At the r2SCAN meta-GGA level, the (111) facet of Mg5CdS6 (magnesium cadmium sulfide) [C2/m] (terminated by Mg2S2 over MgCdS2) shows a mean in-plane tensile surface stress of 0.8 N/m.
According to r2SCAN meta-GGA, MnPd4PtAs (manganese palladium platinum arsenide) [P4/mmm] has a calculated Eg of 0.00 eV.
According to r2SCAN+U, BiCrSnO6 (bismuth chromium tin oxide) [P4_2nm] has an effective mass of electrons of 0.32 mₑ.
At the r2SCAN meta-GGA level, Y4Mg3Zn [P4/mmm] shows a lightness in the CIE L*a*b* color space of 78, a color coordinate a* of 1, a CIELAB yellow-blue coordinate b* of 1 and a CIELAB chroma C* of 2.
At the PET-OMat-S (machine-learned potential) level, Ti2PdFeZn2In2 [P-4m2] shows a lowest optical-branch frequency at the BZ center (negative for an imaginary mode) of 33.12 1/cm.
According to r2SCAN+U, TiGeF6 [Fm-3m] (remark: has imaginary modes; without LO-TO splitting) has a highest-frequency Γ mode without LO–TO splitting of 619 1/cm.
At the r2SCAN meta-GGA level, the Mg-Zr-In compound MgZr5In3 [P6_3/mcm] shows an Im ε_inter at ħω = 0.5 eV of 29, an Im ε_inter at ħω = 0.75 eV of 25, an Im ε_inter at ħω = 1 eV of 24, an Im ε_inter at ħω = 1.25 eV of 29, an Im ε_inter at ħω = 1.5 eV of 23 and an Im ε_inter at ħω = 2 eV of 21.
At the PET-OMat-S (machine-learned potential) level, Ba3MoN3 (barium molybdenum nitride) [Cmcm] shows a volume of 23.3 Å³ per atom.
At the r2SCAN+rVV10 level, the (10-110) facet of NbS2 (niobium sulfide) [R-3m] (terminated by a half-occupied layer of S over Nb) shows a surface energy σ of 0.37 J/m2.
According to r2SCAN meta-GGA, Sr2AlSi3 (strontium aluminum silicide) [Imm2] has a superconducting gap parameter Δ of 0.20 meV, a relative spread of SC gap values of 47 %, a London magnetic penetration depth of 62 nm, a ξ of 430 nm, a phonon-enhanced Sommerfeld coefficient of 7.5 mJ/(K² mol of formula units) and a total density of states at EF (spin up + spin down) of 0.35 per eV per atom.
According to r2SCAN+rVV10, BaAg2SiSe2S2 [C2] has a conduction-band density-of-states effective mass of 0.22 mₑ, a conduction-band effective DOS at room temperature of 2.7e+18 per cm³, an energy difference between the first and second conduction bands of 1.72 eV, a valence-band hole effective mass of 0.48 mₑ, a m*_DOS,h of 0.48 mₑ and an effective density of states for holes at room temperature of 8.5e+18 per cm³.
According to r2SCAN meta-GGA, W2Be17 [R-3m] has an average partial charge on tungsten by Bader partitioning of -1.25 e.